First-principles data

Crystal; Symmetry; Functional; Remark; Result
Fe3Si4; I4/mmm; r2SCAN meta-GGA; another spin order may be lower; total spin moment per formula unit 2.00 μB
Na2LiVH6; Fm-3m; r²SCAN+SOC; another spin order may be lower; net magnetic moment 2.0 μB per formula unit
FeNiSi2O6; R-3; RPBE; another spin order may be lower; net magnetic moment 6.0 μB per formula unit
InAsSe; Pnma; r²SCAN+rVV10; -; magnetic moment per formula unit 0.00 μB